Computed values

When BaPdAs (P63/mmc) is calculated with r2SCAN+rVV10, the unscreened plasma energy of free electrons is 4.32 eV, the least unscreened plasma energy over polarisations is 1.15 eV, the lowest plasmon is 2.98 eV, the width of clear window above plasmon is 0.00 eV and the sunlight absorbed by an opaque piece is 50 %.

We ran r2SCAN+rVV10 on Bi$_2$In$_2$Ca (Cmcm) and found that its unscreened plasma energy of free electrons is 5.00 eV, its least unscreened plasma energy over polarisations is 2.91 eV, its lowest plasmon is 12.64 eV, its plasmonic quality −ε1/ε2 at 633 nm is 0.64, its sunlight absorbed by an opaque piece is 27 % and its daylight through a 10 nm film is 18 %.